With r2SCAN+rVV10, we obtain for MgCuFrSe2 (Cmme) an electron mass (along b) of 0.38 m_e, an electron mass (along c) of 0.38 m_e and an electron mass (along a) of 0.45 m_e.
With r2SCAN+rVV10, we obtain for C6H15NO4 (P-3) an electron mass (in the ab plane) of 1.4 m_e and an electron mass (along c) of 2.1 m_e.
Calculations on Sr2PtTiO6 (I4/m) with r2SCAN yield an electron mass (in the ab plane) of 0.28 m_e and an electron mass (along c) of 17 m_e.
With r2SCAN+U+rVV10, we obtain for MnMgCsBr5 (C2/c) an electron mass (along c) of 0.46 m_e, an electron mass (normal to the bc plane) of 0.64 m_e and an electron mass (along b) of 0.78 m_e.